- Al3Os/a-SiO2 interface: DFT-r2SCAN (remark: a learned potential made the glass) effective work function 3.969 eV, work function of the parted electrode 4.038 eV, unrelaxed work of separation 1.052 J/m²